compound  space group  system  theory  theoretical E$_g$ (direct) [eV]
PN$_2$Cl$_5$  P1  -  LDA  2.381
LiGeP  P3m1  -  M06-2X  4.745
ordered PtS$_{0.5}$Se$_{0.5}$  P-4m2  -  HSE06  1.424
vacancy-ordered double perovskite Cs$_2$TeBr$_6$  Fm-3m  +0.75% uniaxial strain along [001]  HSE06  3.029